* trigonal tungsten molybdenum nitride WMoN2 in P3m1: PET-OMAD-S (machine-learned potential) unit cell volume 45.98 Å³, number of atoms in the cell 4